Simulation summary

Calculations on Mo4 S7 Se1 (space group Cm) with PBE+D3(BJ) yield a cell volume of 421.8 Å³ and a number of atoms in the cell of 24.

With HSE12+SOC, we obtain for PdSi2 (space group Fm-3m) a cell volume of 188.8 Å³ and a number of atoms in the cell of 12.